Simulation summary

Crystal	Space group	Case	Theory	net magnetization [μB per atom]
CsIn₂TiBr₆ (cesium indium titanium bromide)	Cm	-	r2SCAN+U+rVV10	0.00
Nb8V2W	C2/m	-	r2SCAN meta-GGA	0.00
ZrNi₇ intermetallic	P-6m2	using the TaNi₇ cell parameters	r2SCAN meta-GGA	0.24
Sr₁₁Sb₁₀ (strontium antimonide)	Immm	-	r2SCAN+rVV10	0.00
La₅YN₄ (lanthanum yttrium nitride)	C2/m	-	r2SCAN meta-GGA	0.02
beta-CrPO₄	Cmcm	-	r2SCAN+U+rVV10	0.00
CoPd₆Cu intermetallic	Fm-3m	-	r2SCAN meta-GGA	0.49
CrPd₂Cu intermetallic	P4/mmm	-	r2SCAN meta-GGA	0.00
Au6Mn5	Immm	-	OFR2	0.38
Ca₇ZnSc₁₆Se₃₂ (calcium zinc scandium selenide)	C2/m	-	HSEsol	0.00
MgSi₂C₂O	R3m	-	r2SCAN meta-GGA	0.00
CsLiPaCl₆ (cesium lithium protactinium chloride)	P-31c	-	r2SCAN+rVV10	0.11